Simulation summary

Task: estimate the HSE06 hybrid DFT result for a Li interstitial adjacent to a S dopant on an O site in monoclinic hafnium oxide (remark: S_O–Li_i(+7) may not be converged; the host may rearrange around S_O–Li_i(+7); S_O(+8) may not be converged; a level of S_O–Li_i may be missing).
Answer: binding energy (Fermi level at the host's own trapped hole's level, energy released on pairing) -1.81 eV